Calculated properties

| Formula | Space group | System | Theory | Remark | Result |
|---|---|---|---|---|---|
| Cd₅Mg₃S₈ | R3m | Mg_Cd[0] defect (site 2 of 5), 48-atom simulation cell | hybrid DFT (HSE06) | - | theoretical widest gap near the Fermi level 2.718 eV; theoretical gap between filled and empty levels 2.718 eV |
| Co₂PdPt₃ | P4/mmm | - | hybrid DFT (HSE06) | - | theoretical band gap 0.00 eV |
| Mn2FeAl | P4/mmm | - | DFT (LDA) | - | volume 11.0 Å³ per atom |
| GaIrPdZn | P4mm | - | DFT (r2SCAN) | - | resistivity times mean free path along worst axis 18.9 ×10⁻¹⁶ Ω m² |
| Hf6GeSb2 | P-62m | - | DFT (r2SCAN) | - | electrons per atom (filled shells, Sb 5s) 1.4; band centre from the Fermi level (filled shells, Sb 5s) -10.99 eV; electrons per atom (filled shells, Sb 5p) 3.6; band centre from the Fermi level (filled shells, Sb 5p) -4.38 eV |
| Mg2P2Se6 | R-3 | Br on Se's site | DD-RSH-CAM | - | transition level above valence band (+1/0) 1.59 eV; transition level below conduction band (+1/0) 1.84 eV; transition level above valence band (0/-1) 1.77 eV; transition level below conduction band (0/-1) 1.67 eV |
| Ba₂LaO₆Ta | P2₁/c | mobile holes (h⁺) | HSE06 with spin–orbit coupling | - | Seebeck coefficient at 600 K (doping 1e+18 per cm³) 824 μV/K; Seebeck coefficient at 600 K (doping 1e+19 per cm³) 626 μV/K; Seebeck coefficient at 600 K (doping 1e+20 per cm³) 428 μV/K; Seebeck coefficient at 600 K (doping 1e+21 per cm³) 232 μV/K |
| AlIr₃Y₃ | Cmcm | - | DFT (r2SCAN) | - | states at Fermi level with spin-orbit coupling 0.50 per eV per atom; cohesive energy with spin-orbit coupling 5.94 eV/atom |
| Ti4AlSnC2 | P-6m2 | - | DFT (r2SCAN) | - | electrons per atom (filled shells, Ti 3d) 2.8; band centre from the Fermi level (filled shells, Ti 3d) -2.44 eV; electrons per atom (filled shells, Al 3p) 2.3; band centre from the Fermi level (filled shells, Al 3p) -2.49 eV; electrons per atom (filled shells, Sn 5s) 1.4; band centre from the Fermi level (filled shells, Sn 5s) -7.88 eV |
| Co₄Ge₄Ta | C2/m | - | DFT (r2SCAN) | - | density 9.92 g/cm³; energy above competing phases 337 meV/atom; cohesive energy 4.60 eV/atom; states at Fermi level 0.49 per eV per atom |
| IrSeSi | P2₁/c | - | PET-MAD-S 1.6 (machine-learned potential) | - | lowest optical phonon at the zone centre (negative if imaginary) 99.43 cm⁻¹; mean lattice thermal conductivity at 300 K 23.96 W/(m K); mean lattice thermal conductivity at 300 K with a single isotope of each element 24.48 W/(m K) |
| Al₂LaSb₄Sr₂ | C2/m | - | r²SCAN+rVV10 | - | electrons per atom (filled shells, La 5d) 2.1; electrons per atom (filled shells, La 4f) 0.2; band centre from the Fermi level (filled shells, La 4f) -1.98 eV; electrons per atom (filled shells, Al 3p) 1.9; electrons per atom (filled shells, Sb 5s) 1.6; band centre from the Fermi level (filled shells, Sb 5s) -9.87 eV |
| AlGa₃NP₃ | Pmm2 | - | GFN1-xTB (tight binding) | - | lowest optical phonon at the zone centre (negative if imaginary) 79.90 cm⁻¹ |
| Ni₂SiZr | P6₃/mmc | - | r²SCAN, from the Fermi surface | - | mean plasma frequency 3.49 eV |
| BiCu₂F₈Na | I422 | - | r²SCAN+U | - | energy above hull 0.0 meV/atom; density 5.53 g/cm³; formation energy with spin-orbit coupling -2.284 eV/atom |
| CSc₂Tl | P6₃/mmc | - | DFT (r2SCAN) | - | formation energy -0.64 eV per atom |
| B₂BaCdO₅ | C2 | - | r²SCAN shifted to the HSE06 gap | - | refractive index at long wavelengths 1.71; electronic permittivity 2.92; refractive index at 589 nm 1.73; birefringence at long wavelengths 0.059; birefringence at 589 nm 0.062; Abbe number 51 |
| Pb₂SSe | R-3m | - | r²SCAN+rVV10 | - | volume 27.6 Å³ per atom |
| AlCuMg₂Se₄ | I-42m | (101) face, outermost layer half a layer of Cu, subsurface Se | DFT (r2SCAN) | - | surface energy 0.54 J/m² |
| BiC₂SSc₄ | P-6m2 | - | DFT (r2SCAN) | - | volume 17.1 Å³ per atom |
| BaO₉TeW₂ | P2₁ | mobile holes (h⁺) | r²SCAN with spin–orbit coupling | The holes are so heavy that they may hop rather than move in bands, which the calculation assumes | Seebeck coefficient at 900 K (doping 1e+18 per cm³) 792 μV/K; Seebeck coefficient at 900 K (doping 1e+19 per cm³) 594 μV/K; Seebeck coefficient at 900 K (doping 1e+20 per cm³) 395 μV/K; Seebeck coefficient at 900 K (doping 1e+21 per cm³) 197 μV/K |
| AgScSe₂ | P4₂/m | - | SevenNet-0 (machine-learned potential) | - | lowest optical phonon at the zone centre (negative if imaginary) 24.65 cm⁻¹ |
| HfS₄Sn | P2/m | - | r²SCAN+rVV10 and r²SCAN | - | strongest infrared line 161 cm-1; strongest infrared line's intensity 1385 km/mol; total infrared intensity 3260 km/mol; highest polar longitudinal frequency 342 cm-1 |
| CaO₆RhTe | P312 | - | DFT (r2SCAN) | - | mean phonon frequency 385 cm-1; Debye temperature of the mean phonon frequency 738 K; widest phonon gap 99 cm-1; zero point energy 71.5 meV/atom; isochoric specific heat at 298 K 0.451 J/(g K) |